We ran r²SCAN+rVV10 on rhombohedral Br2 Ge1 Y2 in R-3m and found that its volume of the unit cell (hexagonal axes, Z = 3) is 430.1 Å³.

When rhombohedral intermetallic Mg4Pt2AgAu in R-3m is calculated with r2SCAN, the volume of the conventional unit cell (hexagonal axes) is 395.8 Å³ and the number of atoms in the cell is 24.

When trigonal Hg5 Mg1 Se4 Te2 in P3m1 is calculated with optPBE-vdW, the unit cell volume (12 atoms) is 391.7 Å³.

We ran r2SCAN on tetragonal SrAuH (strontium gold hydride) in P4/nmm and found that its cell volume is 122.5 Å³ and its number of formula units Z is 2.

When tetragonal intermetallic Ta2MoGa2 in P4/mbm is calculated with r2SCAN, the cell volume V is 159.8 Å³, the number of formula units Z is 2 and the volume per atom is 15.98 Å³.

We ran PET-OMAD-S (machine-learned potential) on Cd3HgSe4 in P3m1 and found that its unit-cell volume is 453.1 Å³, its number of atoms in the cell is 16 and its volume per atom is 28.32 Å³.

When monoclinic Cu2 Se3 Si1 in Cc is calculated with PBEsol, the cell volume is 488.1 Å³ and the number of formula units Z is 4.

When Mg5S4Te in I-4m2 is calculated with LDA, the volume of the conventional unit cell is 484.4 Å³ and the number of formula units Z is 2.